Calculated properties

When kröhnkite-type Na₂Cd(SO₄)₂·2H₂O is calculated with DFT (r2SCAN), the r2SCAN-calculated gap in the absence of spin-orbit effects is 4.93 eV.